| formula | symmetry | theory | remark | result |
|---|---|---|---|---|
| indium(III) nitride | - | GGA-PBEsol | - | unit cell volume 61.90 Å³; number of atoms in the cell 4; volume per atom 15.48 Å³ |
| Zr₇TiC₂N₂ | Imm2 | GGA-PBEsol | - | unit cell volume 377.4 Å³; number of formula units Z 2 |
| Cs2SrP2O7 | C2/c | r²SCAN | - | cell volume V 834.7 Å³; number of atoms in the cell 48 |
| Ta₃BC₂ | P3̄m1 | r²SCAN | - | conventional cell volume 68.52 Å³; number of atoms in the cell 6 |
| RbNbV₂O₈ | Pnma | r2SCAN+rVV10 | - | volume of the unit cell 714.2 Å³; number of atoms in the cell 48 |
| neodymium oxyselenide | P3̄m1 | GGA-PBEsol | - | unit cell volume 92.05 Å³; number of formula units Z 1; volume per atom 18.41 Å³ |
| monoclinic yttrium nickelate | - | r2SCAN+U | - | volume of the unit cell (20 atoms) 212.0 Å³; volume per atom 10.60 Å³ |
| HgCd₂Te₃ | Cmc2₁ | r²SCAN | - | unit-cell volume 848.6 Å³; number of atoms in the cell 24 |
| Ba₂LaRuO₆ | Fm3̄m | GGA-PBEsol | not the ground state | unit-cell volume (40 atoms) 617.5 Å³ |
| MgTiZn₃ | P1̄ | r²SCAN | - | unit cell volume (Z = 2) 158.0 Å³ |
| CaRuO3 | P6322 | HSE | - | unit-cell volume 132.4 Å³; number of atoms in the cell 10; volume per atom 13.24 Å³ |
| La₂Mg₁₂Ag₇ | P6̄ | r²SCAN | - | volume of the unit cell 465.1 Å³; number of formula units Z 1; volume per atom 22.15 Å³ |